Calculated properties

Task: estimate the DFT (PBEsol) result for SnGe4Te5 (R3m).
Answer: cell volume (hexagonal axes) 811.5 Å³, number of atoms in the cell 30 and volume per atom 27.05 Å³